Compound	Space group	Functional	Remark	Result
Cs2LiRuCl6	No. 164	r²SCAN+rVV10	-	total spin moment per formula unit 0.00 μB
ilmenite-type zinc metasilicate	-	DFT-r2SCAN	-	magnetic moment 0.00 μB per formula unit
Ni7Ti9O24	No. 146	DFT-r2SCAN	the magnetic order is undecided	magnetic moment 4.0 μB/formula unit
CuTi4N3	No. 194	DFT-r2SCAN	-	net magnetic moment 0.00 μB per formula unit
chromium phosphide	No. 139	DFT-PBE	-	magnetic moment 0.00 μB/formula unit
CeMgCu4	No. 216	DFT-r2SCAN	-	net magnetic moment 0.00 μB per formula unit
vanadium pentoxide	No. 12	r²SCAN+rVV10	-	net moment 0.00 μB per formula unit
Ti5Ta4W2	No. 2	DFT-r2SCAN	-	net moment 0.00 μB/formula unit
CoRuF6	No. 149	DFT-PBE	-	total magnetic moment 5.00 μB per formula unit
BaZrP2	No. 129	DFT-r2SCAN	-	magnetic moment 0.00 μB/formula unit
LaAg(CO3)2	No. 15	DFT-HSE06	-	magnetic moment per formula unit 0.00 μB
K3TiS4	P3	r²SCAN+rVV10	-	magnetic moment 0.00 μB per formula unit
FePtNi2Si5	No. 44	DFT-PBEsol	-	net moment 0.26 μB/formula unit
Y2Zn2O5	No. 14	DFT-r2SCAN	-	total magnetic moment per formula unit 0.00 μB
CrIr3	No. 221	DFT-r2SCAN	-	net magnetic moment per formula unit 1.33 μB
Ga2TeSe4	No. 87	r²SCAN+rVV10	-	net magnetic moment per formula unit 0.00 μB
Bi5Ga2O12	No. 12	DFT-r2SCAN	the magnetic order is undecided	magnetic moment 0.97 μB per formula unit
CsPb3Bi	No. 107	DFT-r2SCAN	-	total magnetic moment 0.00 μB per formula unit
Ti3Sn2O10	No. 60	DFT-r2SCAN	-	magnetic moment 0.00 μB/formula unit
FeCo15Ni4	P4/mmm	DFT-PBEsol	-	net moment per formula unit 29.20 μB
RhNi2Co3	No. 123	OFR2	another spin order may be lower	magnetic moment 7.36 μB/formula unit
MnAg7	No. 139	DFT-r2SCAN	-	total magnetic moment 0.00 μB/formula unit
LaCoZnGa2	No. 119	DFT-r2SCAN	another spin order may be lower	net magnetic moment per formula unit 1.65 μB
orthorhombic yttrium indium oxide	-	DFT-r2SCAN	-	total spin moment 0.00 μB per formula unit
Y2Cu2O5	C2/m	r²SCAN+U	-	magnetic moment 0.00 μB per formula unit
Tl2MnSiS4	No. 121	DFT-PBEsol	-	magnetic moment per formula unit 0.00 μB
Mg2Al2FeS6	No. 12	DFT-r2SCAN	another spin order may be lower	net magnetic moment per formula unit 4.00 μB
β-BaZn2As2	-	r²SCAN+rVV10	-	magnetic moment 0.00 μB/formula unit
MoReSe4	P-6m2	vdW-DF-cx	-	total magnetic moment per formula unit 0.27 μB
CaMn2N2	No. 119	DFT-r2SCAN	-	magnetic moment 0.00 μB per formula unit
ScTa3Fe8	No. 160	DFT-r2SCAN	-	net magnetic moment 15.37 μB per formula unit
ErTl	No. 221	MS0	other calculations of this phase find no net moment	magnetic moment per formula unit 3.00 μB